Calculated properties

LaYPt2 (Amm2), Ca substituting for La, 1 in 6 by DFT (PBEsol) → density of states within about 0.4 eV of the Fermi energy 0.634 states/eV per atom
orthorhombic Ag<sub>5</sub>VS<sub>4</sub>F<sub>2</sub> (Amm2, orthorhombic) by DFT (r2SCAN) → EFG tensor eigenvalue V<sub>zz</sub> for V -2.50 ×10²¹ V/m², η of the EFG at V 0.36, V quadrupolar coupling magnitude 3.14 MHz, highest NQR transition frequency for V 0.663 MHz, EFG tensor eigenvalue V<sub>zz</sub> for F 0.78 ×10²¹ V/m², η of the EFG at F 0.82
tetragonal YZnAsO (P4/nmm, tetragonal), vacant oxygen site by DD-RSH-CAM (remark: further charges may be stable) → (+1/+2) level relative to the valence band maximum 0.41 eV, (+1/+2) level's depth below the conduction band minimum 1.45 eV, (0/+1) level relative to the valence band maximum 1.17 eV, (0/+1) level's depth below the conduction band minimum 0.69 eV
tetragonal Ni<sub>6</sub>BP<sub>2</sub> (I4/mmm, tetragonal) by DFT (r2SCAN) → magnetization M 0.00 μB per atom
glassy (SiO<sub>2</sub>)<sub>0.594</sub>(Al<sub>2</sub>O<sub>3</sub>)<sub>0.143</sub>(ZrO<sub>2</sub>)<sub>0.263</sub> by r2SCAN+rVV10 (remark: a learned potential made the glass; this method failed its lab check; its conductivities tend to be low) → vibrational thermal conductivity at 600 K in the Allen–Feldman model 0.999 W/mK
trigonal Zn<sub>2</sub>Ga (P-3m1, trigonal) by DFT (r2SCAN) → average Fermi velocity 12.76 10⁵ m/s, Drude ħω_p (rms average over x, y and z) 10.53 eV, ab-plane unscreened plasma frequency 11.39 eV, unscreened plasma frequency along c 8.547 eV, orientation-averaged ρλ product 7.074 10⁻¹⁶ Ω m², bulk resistivity × MFP, basal plane 6.263 10⁻¹⁶ Ω m²
TiV5(PO4)6 (P1) by r2SCAN+U → rigidity modulus 54.7 GPa, Young's modulus (Y) 147 GPa, Poisson coefficient 0.34, calculated density 3.34 g cm⁻³, B 150 GPa, universal anisotropy factor A<sub>U</sub> 0.22
AuAlSnSe4 (C2), C2 order by B1WC → theoretical E<sub>gap</sub> 0.97 eV
orthorhombic TlMnCl<sub>3</sub> (Pnma, orthorhombic), at T = 300 K by r2SCAN+U+rVV10 → phonon thermal conductivity (κ<sub>ph</sub>) 0.73 W/mK, κ<sub>L</sub> (isotopically pure) 0.73 W/mK, lattice thermal conductivity at a grain size of 100 nm 0.61 W/mK, thermal diffusivity due to phonons 0.45 mm²/s, constant-volume volumetric heat capacity ρc_v 1.61 MJ/(m³ K), heat-capacity-weighted mean anharmonic linewidth relative to frequency (%) 6.6
β-GeS<sub>2</sub> by HSE06+D3 → magnetization M 0.00 μB per atom
tetragonal Y<sub>4</sub>P<sub>3</sub>Se (I4/mmm, tetragonal), neutral vacant phosphorus site (site 1 of 2), 32-atom cell, chemical potentials of the pure elements by OFR2 (remark: doubtful: it includes the strain energy of another functional's geometry) → ΔE<sub>f</sub> 4.08 eV
hexagonal MgZn<sub>2</sub>O<sub>3</sub> (P6<sub>3</sub>mc, hexagonal) by DFT (r2SCAN) → bulk modulus B 141 GPa
tetragonal Rb<sub>2</sub>PdH<sub>2</sub> (I4/mmm, tetragonal) by DFT (r2SCAN) → directionally averaged hole effective mass (harmonic mean) 1.895 m₀
C18H20Cl6N2Si2 (P-1) by r2SCAN+rVV10 → EFG tensor eigenvalue V<sub>zz</sub> for N -9.36 ×10²¹ V/m², η of the EFG at N 0.36, N quadrupolar coupling magnitude 4.63 MHz, highest NQR transition frequency for N 3.88 MHz, EFG tensor eigenvalue V<sub>zz</sub> for Si -3.50 ×10²¹ V/m², η of the EFG at Si 0.49
Sc6As5S (C2/m) by DFT (r2SCAN) → electron-phonon coupling strength 0.14, percentage of the electron-phonon coupling constant λ from the three lowest branches 5 %, T<sub>c</sub> 0.00 K, anisotropic superconducting transition temperature 0.00 K, phonon-enhanced Sommerfeld coefficient 5.9 mJ/(K² mol of formula units), N_↑(E<sub>F</sub>) + N_↓(E<sub>F</sub>) 0.18 per eV per atom
orthorhombic Hf<sub>2</sub>SnGeO<sub>8</sub> (Cmmm, orthorhombic) by DFT-LDA (remark: doubtful: it includes the strain energy of another functional's geometry) → E<sub>f</sub> -2.89 eV/atom
orthorhombic ZrFe<sub>6</sub>Ge<sub>6</sub> (Immm, orthorhombic) by DFT (r2SCAN) → (ρλ)_max (worst transport axis) 41.5 ×10⁻¹⁶ Ω m²
Mn3Co20B6 (Fm-3m) by DFT (r2SCAN) (remark: metallic, and in good metals electrons carry most of the heat) → electronic thermal conductivity at 300 K from the Wiedemann–Franz law (PBEsol) 5.2 W/mK, K/G 1.87, speed of sound (longitudinal) 6.46 km/s, shear-wave speed c<sub>s</sub> 3.61 km/s, Debye sound velocity v<sub>D</sub> 4.01 km/s, θ<sub>D</sub> 559 K, glass limit of κ<sub>lat</sub> 1.7 W/mK
P63/m Nb3Te4(10-10) on Pca21 ZrO2(100) by r2SCAN+rVV10 → shortest nearest-neighbour distance across the interface 2.06 angstrom, interface dipole (ID) -1.03 eV
monoclinic La<sub>2</sub>O<sub>2</sub>(SeO<sub>4</sub>) (C2/c, monoclinic), at T = 300 K by DFT (r2SCAN) → 50% thermal conductivity accumulation frequency 61 1/cm, 90% thermal conductivity accumulation frequency 197 1/cm
hexagonal K<sub>2</sub>NbVS<sub>4</sub> (P-6m2, hexagonal) by DFT (r2SCAN) (remark: without LO-TO splitting) → highest phonon wavenumber at q = 0 (without LO–TO splitting) 420 1/cm
hcp Ni (P6<sub>3</sub>/mmc, hexagonal), under +4.5% shear between [1-100] and [11-20] by DFT (PBEsol) → minimum optical phonon frequency ω<sub>min</sub> at the Γ point (imaginary modes negative) 137.4 1/cm
tetragonal CaAu<sub>2</sub>Al<sub>2</sub> (I4/mmm, tetragonal) by DFT (r2SCAN) → interband ε<sub>2</sub> at 0.5 eV 69, interband ε<sub>2</sub> at 0.75 eV 27, interband ε<sub>2</sub> at 1 eV 23, interband ε<sub>2</sub> at 1.25 eV 23, interband ε<sub>2</sub> at 1.5 eV 25, interband ε<sub>2</sub> at 2 eV 11
hexagonal WSe<sub>2</sub>(0001) on rhombohedral YOF(0001) by r2SCAN+rVV10 with HSE06 band edges → hole barrier from WSe<sub>2</sub> into YOF 2.52 eV, electron barrier from YOF into WSe<sub>2</sub> -2.72 eV